crystal  system  method  remark  result
amorphous Al<sub>50</sub>N<sub>50</sub>  Al<sub>i</sub>  hybrid DFT (HSE06)  this method missed its lab check in oxides; a learned potential made the glass; only 2 of 6 sites gave a value  standard deviation over sites of the vertical level above valence band (charge +2 to +1) 0.35 eV
amorphous W<sub>25</sub>O<sub>75</sub>  S<sub>O</sub>  hybrid DFT (HSE06)  this method missed its lab check; a learned potential made the glass; only 3 of 6 sites gave a value  standard deviation over sites of the vertical level above valence band (charge -1 to 0) 0.36 eV
amorphous Y<sub>40</sub>O<sub>60</sub>  V<sub>O</sub>  hybrid DFT (HSE06)  this method missed its lab check; a learned potential made the glass; only 3 of 6 sites gave a value  standard deviation over sites of the vertical level above valence band (charge +2 to +1) 0.12 eV; standard deviation over sites of the vertical level above valence band (charge -2 to -1) 0.31 eV
amorphous Ti<sub>33.33</sub>O<sub>66.67</sub>  Rh<sub>Ti</sub>  hybrid DFT (HSE06)  this method missed its lab check; a learned potential made the glass  standard deviation over sites of the vertical level above valence band (charge +1 to 0) 0.37 eV; standard deviation over sites of the vertical level above valence band (charge 0 to +1) 0.12 eV; standard deviation over sites of the vertical level above valence band (charge 0 to -1) 0.24 eV; standard deviation over sites of the vertical level above valence band (charge -1 to 0) 0.17 eV; standard deviation over sites of the vertical level above valence band (charge -2 to -1) 0.21 eV; standard deviation over sites of the vertical level above valence band (charge -3 to -2) 0.57 eV
amorphous GeO2  W on Ge's site  hybrid DFT (HSE06)  this method missed its lab check; a learned potential made the glass; only 2 of 6 sites gave a value  standard deviation over sites of the vertical level above valence band (charge 0 to -1) 0.36 eV
amorphous Nb2O5  Al on Nb's site  hybrid DFT (HSE06)  this method missed its lab check; a learned potential made the glass  standard deviation over sites of the vertical level above valence band (charge -1 to -2) 0.34 eV